Computed values

## In2BAs2Sb (I-4m2)
MACE-MPA-0 (machine-learned potential) results
remark: doubtful: it relaxed to a cell whose proportions differ from the given one's by over 8%
softest optical mode frequency at q = 0 (negative if unstable): 28.11 cm-1

## chalcopyrite AgAlS2 (I-42d), start: r²SCAN
G0W0@r2SCAN results
minimum direct G0W0 band gap (r2SCAN starting point): 3.44 eV
G₀W₀/r²SCAN gap difference E_g(direct) − E_g(fundamental): 0.00 eV
experiment: band gap 3.13 eV (chalcopyrite)

## ScNiSi3 (Cmmm)
r2SCAN results
highest zone-centre vibrational wavenumber excluding the longitudinal-optical (LO) shift: 492 cm-1
wavenumber of the softest optical phonon: 102 cm-1
ν(Sc) for oscillation in unison with its own images: 195 cm-1

## CsMnH3 (R-3m)
r2SCAN+rVV10 results
largest atomic magnetic moment: 3.10 μ_B
μ_0M_s: 0.53 T
absolute value of the spin polarization at E_F: 65 %
energy of the lowest non-ferromagnetic order relative to the ferromagnetic state: 4 meV per magnetic atom